Simulation summary

* Co5Ni2In11 (P1), double counting: fixed, bands: pbesol, kelvin: 600: PBEsol+DMFT at 600 K with a fixed double counting magnetic ions' share of the states at the poorer edge of the gap by DMFT, taken as 0 if there is no gap or a wide band sets it 0.00 %, electronic heat capacity coefficient by DMFT 79 mJ/(mol K²)
* ZnNi$_2$Ga (P4/mmm): PBEsol+DMFT electronic heat capacity coefficient γ 8.148 mJ/(mol K²)
* ordered VW$_{0.5}$Mo$_{1.5}$ (Cmmm): r²SCAN energy above hull 21 meV/atom, cohesive energy 5.80 eV/atom, states at Fermi level 0.48 per eV per atom, unenhanced Sommerfeld coefficient 3.39 mJ/(mol K²), density 10.69 g/cm³, formation energy with spin-orbit coupling -0.098 eV/atom
* AgZnIn$_2$ (Amm2): r²SCAN energy above hull 65 meV/atom, cohesive energy 2.27 eV/atom, states at Fermi level 0.30 per eV per atom, unenhanced Sommerfeld coefficient 2.88 mJ/(mol K²), density 8.02 g/cm³
* K2Cd4MnO4(ClO4)(OH)8 (P1): r2SCAN, harmonic ratio of the lowest phonon gap's upper edge to its lower (1 if there is no gap) by r2SCAN 1.1, zero-point energy by r2SCAN 122.9 meV per atom, vibrational entropy at 298 K by r2SCAN 694 J/(mol K)
* Ca$_3$Ga$_2$Si$_3$O$_{12}$ garnet: r²SCAN isochoric heat capacity (50 K) 24 J/(mol K), isochoric heat capacity (100 K) 106 J/(mol K), isochoric heat capacity (200 K) 256 J/(mol K), isochoric heat capacity (298 K) 342 J/(mol K), isochoric heat capacity (600 K) 444 J/(mol K), isochoric heat capacity (1000 K) 478 J/(mol K)
* ordered GaSb$_{0.25}$As$_{0.75}$ (P$\bar{4}$3m): r2SCAN+rVV10 volume at 300 K 24.11 Å³/atom, density at 300 K 5.38 g/cm³, static bulk modulus 69 GPa, bulk modulus at 0 K 68 GPa, bulk modulus at 300 K 67 GPa, heat capacity at constant pressure at 300 K 47.0 J/(mol K)
* Nb$_2$Rh$_2$In (I4/mmm): PBEsol+DMFT electronic heat capacity coefficient γ 13.675 mJ/(mol K²)
* CaCu$_2$F$_9$ (P321): r²SCAN vibrational entropy (50 K) 26 J/(mol K), vibrational entropy (100 K) 85 J/(mol K), vibrational entropy (200 K) 203 J/(mol K), vibrational entropy (298 K) 296 J/(mol K), vibrational entropy (600 K) 487 J/(mol K), vibrational entropy (1000 K) 635 J/(mol K)
* HfTi$_5$In$_7$ (Imm2): r²SCAN energy above hull 106 meV/atom, cohesive energy 3.74 eV/atom, states at Fermi level 0.59 per eV per atom, unenhanced Sommerfeld coefficient 18.1 mJ/(mol K²), density 7.32 g/cm³, formation energy with spin-orbit coupling -0.158 eV/atom
* HgNiO (Cmmm): r²SCAN energy above hull 307 meV/atom, cohesive energy 3.12 eV/atom, states at Fermi level 0.37 per eV per atom, unenhanced Sommerfeld coefficient 2.58 mJ/(mol K²), density 10.01 g/cm³, formation energy with spin-orbit coupling -0.480 eV/atom
* VMn$_2$B$_4$ (Immm): r²SCAN energy above hull 0.0 meV/atom, cohesive energy 5.76 eV/atom, states at Fermi level 0.25 per eV per atom, unenhanced Sommerfeld coefficient 4.20 mJ/(mol K²), density 5.94 g/cm³
* RhIn$_2$ (Fm$\bar{3}$m): PBEsol+DMFT electronic heat capacity coefficient γ 3.738 mJ/(mol K²)
* Cs$_2$NaGeSb$_2$ (Ibam): r2SCAN+rVV10 energy above hull 36 meV/atom, cohesive energy 2.53 eV/atom, states at Fermi level 0.27 per eV per atom, unenhanced Sommerfeld coefficient 3.78 mJ/(mol K²), density 4.51 g/cm³, formation energy with spin-orbit coupling -0.477 eV/atom
* Ba5OS4 (I4): r2SCAN+rVV10 isochoric heat capacity (50 K) 100 J/(mol K), isochoric heat capacity (100 K) 179 J/(mol K), isochoric heat capacity (200 K) 227 J/(mol K), isochoric heat capacity (298 K) 239 J/(mol K), isochoric heat capacity (600 K) 247 J/(mol K), isochoric heat capacity (1000 K) 248 J/(mol K)
* σ-Ni$_2$P$_2$O$_7$: r2SCAN+U isochoric heat capacity (50 K) 22 J/(mol K), isochoric heat capacity (100 K) 69 J/(mol K), isochoric heat capacity (200 K) 139 J/(mol K), isochoric heat capacity (298 K) 179 J/(mol K), isochoric heat capacity (600 K) 236 J/(mol K), isochoric heat capacity (1000 K) 258 J/(mol K)
* pyrite-type SiN$_2$: r²SCAN lowest optical phonon at the zone centre (negative if imaginary) 418.6 cm⁻¹, mean linear thermal expansion coefficient at 300 K 2.984 10⁻⁶/K, mean Grüneisen parameter at 300 K 1.182, heat capacity at constant pressure at 300 K 35.25 J/(mol K), entropy at 298.15 K 17.352 J/(mol K)
* CoFe$_4$ (C2/m): PBEsol+DMFT electronic heat capacity coefficient γ 39.500 mJ/(mol K²)
* Ni2MgSb (Fm-3m): PBEsol+DMFT electronic heat capacity coefficient γ 4.464 mJ/(mol K²)
* CuInSeS (I2$_1$2$_1$2$_1$): r²SCAN isochoric heat capacity (50 K) 35.2 J/(mol K), isochoric heat capacity (100 K) 64.4 J/(mol K), isochoric heat capacity (200 K) 87.2 J/(mol K), isochoric heat capacity (298 K) 93.6 J/(mol K), isochoric heat capacity (600 K) 98.0 J/(mol K), isochoric heat capacity (1000 K) 99.2 J/(mol K)
* NiGa$_5$: r²SCAN volume change on forming from the elements -11.3 %, heat of formation -88.8 kJ/mol, energy above competing phases 14.4 kJ/mol, Young's modulus 136 GPa, bulk modulus 91 GPa, shear modulus 55 GPa
* IrCoCuAl (F-43m): PBEsol+DMFT electronic heat capacity coefficient γ 19.908 mJ/(mol K²)
* Mg$_6$CuAg$_5$ (Cmmm): r²SCAN energy above hull 15 meV/atom, cohesive energy 2.55 eV/atom, states at Fermi level 0.27 per eV per atom, unenhanced Sommerfeld coefficient 7.6 mJ/(mol K²), density 5.90 g/cm³
* CdBeSe$_2$ (I$\bar{4}$2d): PET-OMAD-S (machine-learned potential) lowest optical phonon at the zone centre (negative if imaginary) 62.05 cm⁻¹, mean linear thermal expansion coefficient at 300 K 5.194 10⁻⁶/K, mean Grüneisen parameter at 300 K 0.567, heat capacity at constant pressure at 300 K 88.80 J/(mol K), entropy at 298.15 K 129.48 J/(mol K)
* CaAg$_6$O$_8$ (Fm$\bar{3}$m): r²SCAN energy above hull 32 meV/atom, cohesive energy 3.37 eV/atom, states at Fermi level 0.50 per eV per atom, unenhanced Sommerfeld coefficient 17.5 mJ/(mol K²), density 5.56 g/cm³
* LaRh$_{12}$B$_6$ (R$\bar{3}$m): r²SCAN energy above hull 19 meV/atom, cohesive energy 6.05 eV/atom, states at Fermi level 0.74 per eV per atom, unenhanced Sommerfeld coefficient 33.1 mJ/(mol K²), density 9.96 g/cm³
* MgCr$_2$C (P6$_3$/mmc), double counting: fixed, bands: pbesol, kelvin: 600: PBEsol+DMFT at 600 K with a fixed double counting magnetic ions' share of the states at the poorer edge of the gap by DMFT, taken as 0 if there is no gap or a wide band sets it 0.00 %, electronic heat capacity coefficient by DMFT 32.8 mJ/(mol K²)
* MoPt2Ni (P4/mmm): PBEsol+DMFT electronic heat capacity coefficient γ 22.748 mJ/(mol K²)
* LaRh$_2$IrB (P4/mmm): r²SCAN energy above hull 44 meV/atom, cohesive energy 6.30 eV/atom, states at Fermi level 0.61 per eV per atom, unenhanced Sommerfeld coefficient 7.25 mJ/(mol K²), density 11.68 g/cm³, formation energy with spin-orbit coupling -0.666 eV/atom
* Zr2Co2Al (Immm), (100) surface, 4.0 Å film: PBEsol+DMFT electronic heat capacity coefficient γ 6.780 mJ/(mol K²)
* SrLa$_4$Pd$_4$ (I4/m): r²SCAN energy above hull 78 meV/atom, cohesive energy 4.44 eV/atom, states at Fermi level 0.62 per eV per atom, unenhanced Sommerfeld coefficient 13.14 mJ/(mol K²), density 6.32 g/cm³
* Ag2CO3 (P21/m): r²SCAN isochoric heat capacity (50 K) 39.6 J/(mol K), isochoric heat capacity (100 K) 69.0 J/(mol K), isochoric heat capacity (200 K) 92.4 J/(mol K), isochoric heat capacity (298 K) 106.2 J/(mol K), isochoric heat capacity (600 K) 129.6 J/(mol K), isochoric heat capacity (1000 K) 141.0 J/(mol K); vs experimental value: heat capacity 112.5 J/(mol K) (298 K)